RbSnBr3 (P4/mbm) / r²SCAN+rVV10 / net magnetic moment per formula unit: 0.00 μB
USbSe4 (P21/m) / r²SCAN+rVV10 (remark: the magnetic order is undecided) / magnetic moment: 0.00 μB per formula unit
CoPt5Mn6 (Pmmm) / GGA-PBEsol (remark: another spin order may be lower) / total spin moment: 26.39 μB/formula unit
Ga2Ti6C (P-3m1) / r²SCAN / total magnetic moment: 0.00 μB/formula unit